DFT results

3R-tantalum(IV) selenide by r2SCAN+D3(BJ) -> unit-cell volume (hexagonal axes, Z = 3) 198.9 Å³, volume per atom 22.10 Å³
Cs1 Cu1 Se1 (space group #194) by PET-OMAD-S (machine-learned potential) -> unit-cell volume (6 atoms) 163.1 Å³
O8 Pb6 Si1 (space group #216) by HSE -> unit-cell volume 1218 Å³, number of formula units Z 4
IrRh3 (space group Pm-3m) by HSE -> unit-cell volume (Z = 1) 54.56 Å³, volume per atom 13.64 Å³
AgCu7 (space group P4/mmm) by r2SCAN+SOC -> unit-cell volume (8 atoms) 97.65 Å³, volume per atom 12.21 Å³
Al4 Ga1 Ni3 Si1 (space group #156) by r²SCAN -> unit-cell volume 130.1 Å³, number of atoms in the cell 9
Cr1 N6 Ta2 W3 (space group #12) by PET-OMat-S (machine-learned potential) -> unit-cell volume 242.8 Å³, number of atoms in the cell 24
Ge1 O6 Ti2 (space group #21) by revPBE -> unit-cell volume (Z = 2) 353.9 Å³, volume per atom 19.66 Å³
B1 Na3 P2 (space group #167) by r2SCAN+rVV10 -> unit-cell volume (hexagonal axes, Z = 6) 798.5 Å³
Fe1 Li3 Ni5 O9 (space group #12) by r2SCAN+U -> unit-cell volume 629.3 Å³, number of atoms in the cell 72
Mo1 N2 Zr1 (space group #187) by r²SCAN -> unit-cell volume 43.80 Å³, number of atoms in the cell 4
Rb1 Sb1 Zn1 (space group #129) by r2SCAN+rVV10 -> unit-cell volume 181.7 Å³, number of formula units Z 2
Al2 As5 Ga3 (space group #160) by GGA-PBE -> unit-cell volume (hexagonal axes) 709.9 Å³, number of formula units Z 3
O9 Ru1 Sr3 Ti2 (space group #123) by r²SCAN -> unit-cell volume (Z = 1) 180.0 Å³
Ba2 Ir1 O4 (space group #139) by GGA-PBEsol -> unit-cell volume 211.5 Å³, number of atoms in the cell 14
Mg3TeO6 (space group R-3) by MACE-MPA-0+D3(BJ) (machine-learned potential) -> unit-cell volume (hexagonal axes) 664.4 Å³, number of atoms in the cell 60, volume per atom 11.07 Å³